Computed values

- Au<sub>8</sub>Zn<sub>2</sub>Si (Immm, no. 71): r²SCAN energy above the hull (EAH) 42 meV per atom, cohesion energy 3.25 eV atom⁻¹, N(E<sub>F</sub>) 0.29 per eV per atom, unrenormalized Sommerfeld coefficient γ<sub>0</sub> 7.5 mJ/(mol K²), crystal density 15.34 g/cm3, formation energy per atom including spin-orbit coupling -0.078 eV atom⁻¹
- NbMnPd<sub>6</sub> (P4/mmm, no. 123): r²SCAN energy above the hull (EAH) 0.0 meV per atom, cohesion energy 4.73 eV atom⁻¹, N(E<sub>F</sub>) 0.25 per eV per atom, unrenormalized Sommerfeld coefficient γ<sub>0</sub> 4.72 mJ/(mol K²), crystal density 10.81 g/cm3
- Ti9NbZn2 (P4/mmm): r²SCAN energy above the hull (EAH) 54 meV per atom, cohesion energy 4.33 eV atom⁻¹, N(E<sub>F</sub>) 1.10 per eV per atom, unrenormalized Sommerfeld coefficient γ<sub>0</sub> 31.1 mJ/(mol K²), crystal density 5.43 g/cm3
- Cu<sub>2</sub>NiSbS<sub>4</sub> (I-42m, no. 121): r²SCAN energy above the hull (EAH) 95 meV per atom, cohesion energy 3.64 eV atom⁻¹, N(E<sub>F</sub>) 0.30 per eV per atom, unrenormalized Sommerfeld coefficient γ<sub>0</sub> 5.76 mJ/(mol K²), crystal density 4.70 g/cm3, formation energy per atom including spin-orbit coupling -0.286 eV atom⁻¹
- glassy Fe<sub>0.82</sub>Co<sub>0.06</sub>Zr<sub>0.06</sub>B<sub>0.06</sub>: r²SCAN (remark: a learned potential made the glass) vibrational entropy at 300 K 3.48 k_B per atom, ZPE 39.3 meV per atom
- BaNi<sub>2</sub>S<sub>4</sub> (P2<sub>1</sub>/m, no. 11): r²SCAN Cv (T = 50 K) 37.8 J/(mol K), Cv (T = 100 K) 86.1 J/(mol K), Cv (T = 200 K) 137.2 J/(mol K), Cv (T = 298 K) 155.4 J/(mol K), Cv (T = 600 K) 169.4 J/(mol K), Cv (T = 1000 K) 172.9 J/(mol K)
- RhCuZn<sub>2</sub> (I4/mmm, no. 139): r²SCAN energy above the hull (EAH) 38 meV per atom, cohesion energy 3.39 eV atom⁻¹, N(E<sub>F</sub>) 0.25 per eV per atom, unrenormalized Sommerfeld coefficient γ<sub>0</sub> 2.40 mJ/(mol K²), crystal density 9.55 g/cm3
- Ba<sub>2</sub>NpRuO<sub>6</sub> (Fm-3m, no. 225): r²SCAN+U energy above the hull (EAH) 0.0 meV per atom, N(E<sub>F</sub>) 0.21 per eV per atom, unrenormalized Sommerfeld coefficient γ<sub>0</sub> 5.0 mJ/(mol K²), crystal density 7.94 g/cm3, electronic density of states N(E<sub>F</sub>) with SO coupling 0.21 per eV per atom
- TiAu<sub>2</sub>Zn (Fm-3m, no. 225): r²SCAN energy above the hull (EAH) 18 meV per atom, cohesion energy 3.63 eV atom⁻¹, N(E<sub>F</sub>) 0.51 per eV per atom, unrenormalized Sommerfeld coefficient γ<sub>0</sub> 4.80 mJ/(mol K²), crystal density 12.99 g/cm3, formation energy per atom including spin-orbit coupling -0.404 eV atom⁻¹
- In<sub>2</sub>Hf<sub>2</sub>(Se<sub>2</sub>)(P<sub>2</sub>Se<sub>6</sub>)Se<sub>4</sub> (P-1, no. 2): PET-MAD, harmonic, on a structure that the potential relaxed and DFT didn't first phononic band gap edge ratio from a machine-learned interatomic potential (upper/lower, 1 when there is no gap) 1.34, zero-point energy from a machine-learned potential 28.6 meV per atom, MLIP vibrational entropy S<sub>vib</sub> at 298 K 697 J/(mol K)
- ScPdIn<sub>2</sub> (I4/mmm, no. 139): r²SCAN energy above the hull (EAH) 55 meV per atom, cohesion energy 3.85 eV atom⁻¹, N(E<sub>F</sub>) 0.63 per eV per atom, unrenormalized Sommerfeld coefficient γ<sub>0</sub> 5.88 mJ/(mol K²), crystal density 7.83 g/cm3
- Ca<sub>2</sub>Rh<sub>3</sub>Ga<sub>5</sub> (Ibam, no. 72): r²SCAN energy above the hull (EAH) 1 meV per atom, cohesion energy 4.19 eV atom⁻¹, N(E<sub>F</sub>) 0.53 per eV per atom, unrenormalized Sommerfeld coefficient γ<sub>0</sub> 12.6 mJ/(mol K²), crystal density 6.81 g/cm3